Calculated properties

* MnAl2Sb2(PO4)6 in R-3: r²SCAN+U 300 K effective density of valence-band states NV 4.9e+20 cm^-3, valence-band separation Ev1 − Ev2 within the VBM spin channel 0.00 eV, energy separation between the spin-up and spin-down valence-band maxima 0.32 eV
* CsUPuO6 in Imma: DFT-r2SCAN 300 K effective density of valence-band states NV 3.1e+20 cm^-3, valence-band separation Ev1 − Ev2 within the VBM spin channel 0.00 eV, energy separation between the spin-up and spin-down valence-band maxima 0.86 eV
* Li2Ag3PuO6 in C2/m: DFT-r2SCAN 300 K effective density of valence-band states NV 2.8e+20 cm^-3, valence-band separation Ev1 − Ev2 within the VBM spin channel 0.00 eV, energy separation between the spin-up and spin-down valence-band maxima 0.04 eV
* KPu(PO4)2 in C2/m: DFT-r2SCAN 300 K effective density of valence-band states NV 1.8e+20 cm^-3, valence-band separation Ev1 − Ev2 within the VBM spin channel 0.05 eV, energy separation between the spin-up and spin-down valence-band maxima 0.15 eV
* NaGdMo2O8 in I-4: DFT-r2SCAN 300 K effective density of valence-band states NV 2.5e+20 cm^-3, valence-band separation Ev1 − Ev2 within the VBM spin channel 0.00 eV, energy separation between the spin-up and spin-down valence-band maxima 0.03 eV